Simulation summary

Compound, Space group, Case, Method, Result
C13H14BrNO2S2, P-1, -, r2SCAN+rVV10, E_above_hull 286 meV atom⁻¹; energy of cohesion 4.65 eV atom⁻¹; volumetric mass density 1.71 g/cm^3
Cu4CdGe2S7(11-1), Cc, -, r2SCAN, surface energy γ 0.4 J m⁻²
La4TiO4Se4, C2/m, mobile electrons, HSE06 + SOC, (S²σ/τ)_max at room temperature 16 ×10¹⁰ W/(m K² s); (S²σ/τ)_max at T = 600 K 22 ×10¹⁰ W/(m K² s); (S²σ/τ)_max at T = 900 K 24 ×10¹⁰ W/(m K² s)
InSb2Te, P-1, "ε_biax = -1.5% in the (010) plane, all other strains zero", PBEsol, strain energy Es 4.555 meV atom⁻¹; avg. in-plane stress (+ = tension) -1.728 GPa
NiPt12Ga3, P4/mmm, -, r2SCAN, shortest Ni–Pt bond length 2.72 Å; minimum Pt–Pt interatomic distance 2.72 Å; shortest Pt–Ga bond length 2.75 Å
InGaAl2O6, R3m, -, r2SCAN, lattice parameter a 3.156 Å; lattice constant c 35.80 Å; volumetric mass density 5.395 g/cm^3; ⟨dNN⟩ 1.929 Å
Sr0.5Pb0.5Ti0.25Ge0.75O3/SrHfxTi1−xO3 (x = 0.25) heterojunction on a (001) SrHf0.25Ti0.75O3 substrate, -, -, a dielectric-dependent hybrid + SOC, valence band offset of Sr0.5Pb0.5Ti0.25Ge0.75O3 with respect to SrHf0.25Ti0.75O3 0.620 eV; calculated energy gap of Sr0.5Pb0.5Ti0.25Ge0.75O3 3.15 eV; calculated energy gap of SrHf0.25Ti0.75O3 3.69 eV
Sr2Ag3Al, Cm, -, r2SCAN with the coupling to phonons, linear specific heat coefficient at the r2SCAN level 13.17 mJ/(mol K²)